Simulation summary

r2SCAN+D4 run on Ba2 Be1 N2 (space group I4/mmm, tetragonal) (remark: without LO-TO splitting) finished: top zone-centre optical mode = 1202 1/cm
LDA run on Cl6 K1 Pb2 Tl1 (space group R3, rhombohedral) (remark: doubtful: it relaxed to a cell whose proportions differ from the given one's by over 8%; without LO-TO splitting) finished: top zone-centre optical mode = 248 1/cm
HSE06 run on RhAs (rhodium monoarsenide) (space group P63/mmc, hexagonal), at the lattice parameters of RhSb (remark: without LO-TO splitting) finished: top zone-centre optical mode = 177 1/cm
vdW-DF-cx run on Rb4 S1 Se1 (space group P4/mmm, tetragonal), +0.5% biaxial strain parallel to (001) (remark: without LO-TO splitting) finished: top zone-centre optical mode = 167 1/cm